Simulation summary

Task: estimate the r2SCAN result for the rubidium manganese fluoride Rb3Mn4F12 in P4/mmm.
Answer: volume of the conventional unit cell 284.4 Å³ and number of atoms in the cell 19

Q: What does vdW-DF-cx give for AgBiP2Se6 in R3?
A: The unit cell volume (hexagonal axes, 30 atoms) is 747.0 Å³.

Task: estimate the r2SCAN+D3(BJ) result for the hafnium niobium nitride HfNb3N4 in I4/mmm.
Answer: unit-cell volume 173.3 Å³, number of atoms in the cell 16 and volume per atom 10.83 Å³

Q: What does BEEF-vdW give for ordered ZrS0.5SeTe0.5 in P3m1?
A: The conventional cell volume is 169.4 Å³ and the number of atoms in the cell is 6.

Task: estimate the r2SCAN result for the nickel platinum boride Ni21Pt2B6 in Fm-3m.
Answer: unit cell volume (Z = 4) 1133 Å³

Task: estimate the PBE result for Zr2Ni2Sn in P4/mbm.
Answer: volume of the unit cell 173.7 Å³ and number of atoms in the cell 10

Q: What does r2SCAN give for the titanium tantalum carbide Ti2Ta2C3 in R-3m?
A: The cell volume V (hexagonal axes) is 246.3 Å³ and the number of formula units Z is 3.

Task: estimate the PET-OMat-S (machine-learned potential) result for YThP4 in Pmn21.
Answer: unit cell volume (12 atoms) 245.3 Å³

Task: estimate the PBE result for NiTi3S6 in R-3.
Answer: cell volume V (hexagonal axes) 509.4 Å³, number of atoms in the cell 30 and volume per atom 16.98 Å³

Task: estimate the r2SCAN result for Sc3PtSn3 intermetallic in C2/m.
Answer: volume of the conventional unit cell 621.6 Å³ and number of formula units Z 4

Q: What does PBEsol give for Hf4Ta8BiSb2As in Pmm2?
A: The volume of the unit cell (Z = 1) is 308.3 Å³.

Q: What does PET-MAD-S 1.6 (machine-learned potential) give for ordered Zn0.5Cd0.5In2Se4 in C2?
A: The unit cell volume is 794.2 Å³ and the number of atoms in the cell is 28.

Q: What does PBEsol give for HfNb2Sn in P21/m?
A: The unit cell volume is 157.4 Å³, the number of formula units Z is 2 and the volume per atom is 19.68 Å³.

Task: estimate the PET-OMat-S (machine-learned potential) result for Li3CrH6 in C2/m.
Answer: conventional cell volume 166.8 Å³, number of atoms in the cell 20 and volume per atom 8.339 Å³

Q: What does PBEsol give for Li2CN2 (lithium carbodiimide) in I4/mmm?
A: The unit-cell volume is 116.5 Å³ and the number of formula units Z is 2.

Task: estimate the WC result for rocksalt barium sulphide in Fm-3m.
Answer: volume of the conventional unit cell 256.1 Å³ and number of formula units Z 4

Q: What does r2SCAN give for RaO (radium oxide) in P63/mmc?
A: The cell volume (Z = 2) is 109.7 Å³.

Task: estimate the PBE result for SrCeO3 (strontium cerate) in P3m1.
Answer: cell volume 78.56 Å³, number of atoms in the cell 5 and volume per atom 15.71 Å³

Task: estimate the r2SCAN+rVV10 result for CuMgZnInTe4 in I-4.
Answer: volume of the conventional unit cell (Z = 2) 483.8 Å³

Task: estimate the r2SCAN result for BeB2C2 in P3m1.
Answer: volume of the conventional unit cell (5 atoms) 40.35 Å³

Q: What does r2SCAN give for Ti2Ru in Cmcm?
A: The volume of the unit cell is 182.2 Å³ and the number of atoms in the cell is 12.

Q: What does r2SCAN+rVV10 give for the potassium lithium lutetium arsenide K2LiLuAs2 in Ibam?
A: The conventional cell volume is 676.3 Å³ and the number of formula units Z is 4.

Q: What does MACE-MPA-0 (machine-learned potential) give for In2Ga2P3Sb in Cm?
A: The unit cell volume is 415.7 Å³ and the number of formula units Z is 2.

Task: estimate the r2SCAN+D3(BJ)-ATM result for RbO3Br in R3m.
Answer: unit cell volume (hexagonal axes) 264.0 Å³ and number of formula units Z 3

Q: What does SevenNet-0 (machine-learned potential) give for Cr6CoRu intermetallic in Pm-3?
A: The volume of the conventional unit cell (8 atoms) is 95.64 Å³ and the volume per atom is 11.95 Å³.

Q: What does BEEF-vdW give for Mo2PtNi in Pmm2?
A: The volume of the conventional unit cell (4 atoms) is 58.17 Å³.

Task: estimate the r2SCAN result for Zn3Al2Si7Se4 in P-4m2.
Answer: unit-cell volume 350.7 Å³, number of atoms in the cell 16 and volume per atom 21.92 Å³

Q: What does r2SCAN+SOC give for Ta3Ti2W intermetallic in Cmmm?
A: The unit cell volume is 207.6 Å³, the number of atoms in the cell is 12 and the volume per atom is 17.30 Å³.

Q: What does r2SCAN+rVV10 give for the barium magnesium silicide BaMgSi in P4/nmm?
A: The cell volume V (Z = 2) is 167.8 Å³.

Task: estimate the r2SCAN result for ZrO2 (zirconium dioxide) in Pca21.
Answer: unit cell volume (Z = 4) 136.7 Å³ and volume per atom 11.39 Å³

Q: What does HSE06 give for Sc2Zr2CoNiZn2 in I4mm?
A: The cell volume (16 atoms) is 274.7 Å³.

Q: What does SevenNet-0 (machine-learned potential) give for AuAlSe2O8 in C2/m?
A: The cell volume (Z = 2) is 371.4 Å³.